Formula & Symmetry & Method & Mean nearest-neighbour (NN) distance of aluminum for a coordination number of 4 [Å] \\
\hline
ordered Al0.75In0.25P0.5As0.25Sb0.25 & Pmm2 & DFT (PBEsol) & 2.482 \\